Simulation summary

At the r²SCAN level, CaAg₃Au₂ in C2/m shows a closest Ag–Ag contact distance of 2.78 Å, a NN Ag–Au separation of 2.78 Å, a closest Au–Au contact distance of 2.78 Å and a NN Ca–Au separation of 3.05 Å.
According to r²SCAN, ErNiSn in Pnma has a NN Ni–Sn separation of 2.57 Å and a NN Er–Ni separation of 2.96 Å.
At the r²SCAN level, Rb₃TlO₃ in C2/m shows a NN Tl–O separation of 2.12 Å and a NN Rb–O separation of 2.66 Å.
According to r²SCAN, Ce₃UN₆ in R-3 has a NN U–N separation of 2.18 Å and a NN Ce–N separation of 2.33 Å.
According to r2SCAN+rVV10, Ba₃VS₅ in Pnma has a NN V–S separation of 2.17 Å and a NN Ba–S separation of 3.05 Å.
According to r2SCAN+rVV10, K₂MgS₂ in Ibam has a NN Mg–S separation of 2.45 Å and a NN K–S separation of 3.13 Å.
At the r2SCAN+rVV10 level, C₁₆H₁₂B₂Mn₂O₆ in P2₁/c shows a NN H–C separation of 1.08 Å, a NN C–O separation of 1.15 Å, a NN H–B separation of 1.19 Å, a closest C–C contact distance of 1.41 Å and a NN Mn–C separation of 1.77 Å.
At the r²SCAN level, MoCo₄Ni₁₅ in P4/mmm shows a NN Co–Ni separation of 2.45 Å, a closest Ni–Ni contact distance of 2.46 Å and a NN Mo–Ni separation of 2.49 Å.